When the (001) surface of PbSrO₂ (#11) is calculated with r2SCAN+rVV10, the surface EA (semi-local DFT) is 2.45 eV and the VBM depth below vacuum (semi-local functional) is 4.94 eV.
We ran r2SCAN+rVV10 on the (1̄11) surface of V₈Al₆NiMgO₃₂ (#1) and found that its surface EA (semi-local DFT) is 7.98 eV and its VBM depth below vacuum (semi-local functional) is 9.28 eV.
We ran DFT-r2SCAN on the (421̄) surface of monoclinic MoGd₂O₆ (remark: about 1.6 eV more on a face of like energy) and found that its surface EA (semi-local DFT) is 3.93 eV and its VBM depth below vacuum (semi-local functional) is 6.34 eV.